- (010)-oriented orthorhombic As<sub>16</sub>Ga<sub>2</sub>In<sub>12</sub>LiMgMn surface (No. 42): r2SCAN (remark: on the InAs side of (010), O next to In, H to As) barrier to splitting gaseous H2O in r2SCAN 0.26 eV, transition-state energy for splitting H2O in r2SCAN 0.26 eV, energy of H2O's fragments side by side in r2SCAN 0.14 eV